Computed values

lithium manganese chromium oxide (LiMn₂Cr₃O₈) (R3m) was studied in r2SCAN+U, where its computed smallest direct gap equals 1.12 eV.
Within r2SCAN+rVV10, promethium samarium nitride (PmSmN₂) (R-3m) (remark: 4f levels left out) is found to have a computed smallest direct gap of 0.30 eV.
Cs4 K2 O6 (Amm2) was studied in HSE06, where its computed smallest direct gap equals 3.78 eV.
As1 Ba2 Cu1 F2 (P6₃/mmc) was studied in HSE06, where its computed smallest direct gap equals 1.58 eV.